Calculated properties

Task: estimate the MS-B86bl result for Ir3Rh2 (space group I4/mmm).
Answer: electronic DOS in a window of about ±0.2 eV centered on the Fermi energy 1.039 states/eV per atom

Q: What does r2SCAN meta-GGA give for rhombohedral Ca2N (space group R-3m)?
A: The electronic DOS in a window of about ±0.2 eV centered on the Fermi energy is 0.267 states/eV per atom and the average electron speed at the Fermi level is 5.144 10⁵ m/s.

Task: estimate the r2SCAN-L result for cubic LaC2 (space group Fm-3m).
Answer: electronic DOS in a window of about ±0.2 eV centered on the Fermi energy 0.921 states/eV per atom and average electron speed at the Fermi level 4.896 10⁵ m/s

Task: estimate the HSE06 hybrid DFT result for a (110) slab of Zr3Fe2Rh (approx. thickness: 9 Å, orientation: {110} (parent cubic basis), substitution: Co for outermost Fe).
Answer: electronic DOS in a window of about ±0.2 eV centered on the Fermi energy 0.389 states/eV per atom, near-E_F spin polarization -9.77 % and largest local magnetic moment (spin contribution) 2.023 Bohr magnetons

Task: estimate the DFT (PBEsol) result for tetragonal VNb5Sn2 (space group P-4m2) (remark: doubtful: the cells may differ in a second way, such as a distortion that only some of them made, so their differences needn't come from the stated change).
Answer: electronic DOS in a window of about ±0.2 eV centered on the Fermi energy 1.478 states/eV per atom

Task: estimate the LAK result for hexagonal CoCuBi3 (space group P63mc).
Answer: electronic DOS in a window of about ±0.2 eV centered on the Fermi energy 0.727 states/eV per atom

Q: What does DFT (PBEsol) give for SrAl4 (space group I4/mmm) (remark: doubtful)?
A: The electronic DOS in a window of about ±0.2 eV centered on the Fermi energy is 0.243 states/eV per atom.

Q: What does r2SCAN meta-GGA give for tetragonal MgCoGa (space group I4mm)?
A: The electronic DOS in a window of about ±0.2 eV centered on the Fermi energy is 0.446 states/eV per atom, the average electron speed at the Fermi level is 4.604 10⁵ m/s, the near-E_F spin polarization is -8.87 %, the G_Hill is 60.28 GPa, the VRH-averaged elastic modulus E is 146.3 GPa and the second-order elastic constant C11 is 149.2 GPa.